compound  space group  functional  result
LiF  -  DFT (PBEsol)  unit cell volume 64.14 Å³; number of formula units Z 4
monoclinic AlSc$_{2}$YN$_{4}$  P2/m  PET-OMAD-S (machine-learned potential)  unit cell volume 90.93 Å³; number of atoms in the cell 8
LaSi2TaO8  I-4m2  MACE-MPA-0 (machine-learned potential)  unit cell volume (Z = 2) 290.4 Å³; volume per atom 12.10 Å³
Hf3Sn2N2  P-3m1  r2SCAN meta-GGA  unit cell volume (Z = 1) 122.6 Å³
tetragonal Sc$_{2}$BiLaO$_{6}$  P4/mmm  r2SCAN meta-GGA  unit cell volume 133.1 Å³; number of atoms in the cell 10
orthorhombic MgLu$_{2}$SiC  Cmcm  r2SCAN meta-GGA  unit cell volume 376.4 Å³; number of atoms in the cell 20
orthorhombic ZnAgTm  Pnma  r2SCAN meta-GGA  unit cell volume 239.0 Å³; number of formula units Z 4
monoclinic ZnCoTiSb$_{2}$  Pm  r2SCAN+rVV10  unit cell volume (80 atoms) 1583 Å³
tetragonal CsBr$_{2}$F  P4/mmm  DFT-LDA  unit cell volume (4 atoms) 119.4 Å³
ThBa2O4  Pbam, No. 55  r2SCAN meta-GGA  unit cell volume (14 atoms) 270.3 Å³
Cu9Au2Ge  P4/mmm  r2SCAN meta-GGA  unit cell volume (Z = 1) 153.8 Å³
orthorhombic Ni$_{2}$YSiAs  Fmm2  PET-OMat-S (machine-learned potential)  unit cell volume 308.5 Å³; number of formula units Z 4; volume per atom 15.42 Å³
tetragonal Ir$_{3}$Ru  I4/mmm  r2SCAN meta-GGA  unit cell volume 112.1 Å³; number of formula units Z 2; volume per atom 14.01 Å³
ScTiSnN  P63mc  r2SCAN meta-GGA  unit cell volume 124.3 Å³; number of formula units Z 2; volume per atom 15.54 Å³
cubic SiC$_{2}$N$_{4}$  Pn$\bar{3}$m  HSE06 hybrid DFT  unit cell volume (Z = 2) 292.2 Å³
Ra3CaO4  Cmmm  PET-MAD-S 1.6+D3(BJ) (machine-learned potential)  unit cell volume (16 atoms) 332.2 Å³
Ra2CoNi4Ge4  C2/m  r2SCAN meta-GGA  unit cell volume 443.3 Å³; number of atoms in the cell 22
cubic CuBa$_{2}$As  Fm$\bar{3}$m  HSE06 hybrid DFT  unit cell volume 500.0 Å³; number of atoms in the cell 16
monoclinic Ti$_{5}$Se$_{2}$S$_{2}$  C2/m  PET-OMAD-S (machine-learned potential)  unit cell volume 300.0 Å³; number of atoms in the cell 18; volume per atom 16.67 Å³
monoclinic CaKBrI$_{2}$  P2$_{1}$/m  HSE06 hybrid DFT  unit cell volume (Z = 2) 439.2 Å³
SnTaO3N  Amm2  r2SCAN meta-GGA  unit cell volume 143.5 Å³; number of formula units Z 2; volume per atom 11.96 Å³
tetragonal BaCN$_{2}$  -  HSE06 hybrid DFT  unit cell volume (Z = 4) 261.8 Å³
Fe2PtNi2  R-3m  MACE-MPA-0 (machine-learned potential)  unit cell volume (hexagonal axes) 190.8 Å³; number of atoms in the cell 15
Rb3LuF6  C2/m  DFT (PBEsol)  unit cell volume 407.9 Å³; number of formula units Z 2
PbCdSe2  P63mc  DFT-LDA  unit cell volume (8 atoms) 230.8 Å³; volume per atom 28.85 Å³
monoclinic Bi$_{2}$Sb$_{2}$SeTe$_{5}$  Pm  DFT (PBE)  unit cell volume 347.4 Å³; number of atoms in the cell 10
Ba2Au5Al5  Amm2  r2SCAN meta-GGA  unit cell volume (Z = 2) 514.6 Å³
chalcopyrite AlCuS$_{2}$  -  TPSSh  unit cell volume 297.0 Å³; number of atoms in the cell 16
hexagonal ZrO  -  SCAN+rVV10  unit cell volume (Z = 3) 76.68 Å³; volume per atom 12.78 Å³
tetragonal Hg$_{4}$S$_{2}$SeTe  I$\bar{4}$  optB88-vdW  unit cell volume 480.2 Å³; number of formula units Z 2; volume per atom 30.01 Å³
tetragonal CuLaGe$_{3}$  I4mm  PET-OMat-S (machine-learned potential)  unit cell volume 200.2 Å³; number of atoms in the cell 10
Fe$_{4}$CaSb$_{12}$ skutterudite  -  r2SCAN meta-GGA  unit cell volume 778.6 Å³; number of atoms in the cell 34